[DFT (r2SCAN)] K2AcNp3O12 [R-3m]: unit-cell volume (hexagonal axes, Z = 3) = 935.3 Å³
[DFT (r2SCAN)] CuAl3As2Se2 [#115]: unit-cell volume (8 atoms) = 177.8 Å³